Computed values

| formula | symmetry | case | theory | remark | result |
|---|---|---|---|---|---|
| La5Pb3P | No. 193 | electron carriers | HSE06 with spin–orbit coupling | - | peak relaxation-time-normalized power factor at 600 K with S at least 100 μV K⁻¹ in absolute value 13 ×10¹⁰ W/(m K² s) |
| AuIn5S8 | F-43m | electrons | HSE06 with spin–orbit coupling | - | maximum power factor divided by relaxation time at 300 K 1.4 ×10¹⁰ W/(m K² s); maximum power factor divided by relaxation time at 600 K 3.8 ×10¹⁰ W/(m K² s); maximum power factor divided by relaxation time at 900 K 6.8 ×10¹⁰ W/(m K² s) |
| ZnCl2 | No. 122 | hole carriers | HSE06 with spin–orbit coupling | - | maximum power factor divided by relaxation time at 300 K 17 ×10¹⁰ W/(m K² s); maximum power factor divided by relaxation time at 600 K 43 ×10¹⁰ W/(m K² s); maximum power factor divided by relaxation time at 900 K 56 ×10¹⁰ W/(m K² s) |
| Cu2ZnSnSeS3 | No. 1 | hole carriers | HSE06 with spin–orbit coupling | - | peak relaxation-time-normalized power factor at 300 K with S at least 100 μV K⁻¹ in absolute value 15 ×10¹⁰ W/(m K² s) |
| LaAlTeO6 | No. 163 | electron carriers | HSE06 with spin–orbit coupling | - | maximum power factor divided by relaxation time at 300 K 3.3 ×10¹⁰ W/(m K² s); maximum power factor divided by relaxation time at 600 K 9.4 ×10¹⁰ W/(m K² s); maximum power factor divided by relaxation time at 900 K 16 ×10¹⁰ W/(m K² s) |
| Ba3In(BO3)3 | No. 148 | electron carriers | r²SCAN with spin–orbit coupling | - | maximum power factor divided by relaxation time at 300 K 3.2 ×10¹⁰ W/(m K² s); maximum power factor divided by relaxation time at 600 K 8.3 ×10¹⁰ W/(m K² s); maximum power factor divided by relaxation time at 900 K 12 ×10¹⁰ W/(m K² s) |
| wurtz-stannite Ag2CdSiS4 | - | hole carriers | HSE06 with spin–orbit coupling | - | peak relaxation-time-normalized power factor at 300 K with S at least 100 μV K⁻¹ in absolute value 5.8 ×10¹⁰ W/(m K² s) |
| SrAl2(PO4)2F2 | No. 19 | hole carriers | r²SCAN with spin–orbit coupling | The holes are so heavy that they may hop rather than move in bands, which the calculation assumes | maximum power factor divided by relaxation time at 300 K 6.3 ×10¹⁰ W/(m K² s); maximum power factor divided by relaxation time at 600 K 9.7 ×10¹⁰ W/(m K² s); maximum power factor divided by relaxation time at 900 K 10 ×10¹⁰ W/(m K² s) |
| K2NaYF6 | Fm-3m | holes | HSE06 with spin–orbit coupling | The holes are so heavy that they may hop rather than move in bands, which the calculation assumes | maximum power factor divided by relaxation time at 300 K 29 ×10¹⁰ W/(m K² s); maximum power factor divided by relaxation time at 600 K 32 ×10¹⁰ W/(m K² s); maximum power factor divided by relaxation time at 900 K 30 ×10¹⁰ W/(m K² s) |
| Ag2HgSiSe3S | No. 8 | electron carriers | HSE06 with spin–orbit coupling | - | maximum power factor divided by relaxation time at 300 K 2.6 ×10¹⁰ W/(m K² s); maximum power factor divided by relaxation time at 600 K 11 ×10¹⁰ W/(m K² s); maximum power factor divided by relaxation time at 900 K 24 ×10¹⁰ W/(m K² s) |
| Cd4ZnO5 | No. 79 | electron carriers | HSE06 with spin–orbit coupling | - | maximum power factor divided by relaxation time at 300 K 1.7 ×10¹⁰ W/(m K² s); maximum power factor divided by relaxation time at 600 K 4.7 ×10¹⁰ W/(m K² s); maximum power factor divided by relaxation time at 900 K 8.6 ×10¹⁰ W/(m K² s) |
| plumboselite (Pb3O2(SeO3)) | No. 36 | electron carriers | HSE06 with spin–orbit coupling | - | peak relaxation-time-normalized power factor at 300 K with S at least 100 μV K⁻¹ in absolute value 7.5 ×10¹⁰ W/(m K² s) |